Simulation summary

Compound; Space group; Case; Functional; Result
Ag₂Al₂SeS₃; C2, No. 5; aluminum vacancy; r2SCAN with HSE06 band edges; "unpaired-spin count for q = +3 0.00; unpaired-spin count for q = +2 1; unpaired-spin count for q = +1 0.00; unpaired-spin count for q = 0 1; unpaired-spin count for q = -2 1; unpaired-spin count for q = -3 0.00"
Ruddlesden-Popper barium orthostannate; I4/mmm, No. 139; barium vacancy, in the growth that favours it most; r2SCAN with HSE06 band edges; "formation energy at the VBM for charge state +2 3.80 eV; formation energy at the VBM for charge state 0 4.90 eV; formation energy at the VBM for charge state -1 4.92 eV; formation energy at the VBM for charge state -2 6.17 eV"